barium scandium fluoride BaScF6 [R-3m, no. 166] by HSE → calculated band gap in one spin channel 9.82 eV
Ag7SiF12 [R-3, no. 148] by HSE → calculated band gap in one spin channel 2.65 eV
Ni3Fe2SbP6O24 [R3, no. 146] by HSE → calculated band gap in one spin channel 2.79 eV
iron chromium germanide Fe2CrGe [F-43m, no. 216] by HSE → calculated band gap in one spin channel 0.31 eV
cobalt ruthenium sulfide CoRuS4 [P21/c, no. 14] by HSE → calculated band gap in one spin channel 2.31 eV
magnesium vanadium oxide MgV6O15 [Cm, no. 8] by HSE → calculated band gap in one spin channel 3.61 eV
Fr2InI6O18 [R-3, no. 148] by HSE → calculated band gap in one spin channel 4.96 eV
Y2Fe2O7 [Fd-3m] by HSE → calculated band gap in one spin channel 3.18 eV
lithium silver manganese chloride Li2AgMnCl6 [P1, no. 1] by HSE → calculated band gap in one spin channel 5.44 eV
Cu2AsO4 [I41/amd] by HSE → calculated band gap in one spin channel 2.42 eV
Ni2MnFe3P6O24 [R3, no. 146] by HSE → calculated band gap in one spin channel 3.54 eV
Co3CuCa2Sr2O12 [Pm, no. 6] by HSE → calculated band gap in one spin channel 0.90 eV